| Formula | Space group | Method | Electric field gradient V$_{zz}$ at Bi [×10²¹ V/m²] | Unsigned quadrupole coupling constant (QCC) of Bi [MHz] | Highest-frequency Bi NQR line [MHz] | Electric field gradient V$_{zz}$ at Cr [×10²¹ V/m²] | EFG asymmetry parameter η at the Cr site |
|---|---|---|---|---|---|---|---|
| tetragonal BiCrIrO$_6$ | P4$_2$nm | r2SCAN+U | 18.9 | 193 | 32.1 | 0.91 | 0.02 |